{"compound": "Cd4Hg4Se2TeS5", "space_group": "Cm", "method": "Stillinger-Weber (force field)", "conventional cell volume [Å³]": 853.9, "number of atoms in the cell": 32, "volume per atom [Å³]": 26.68}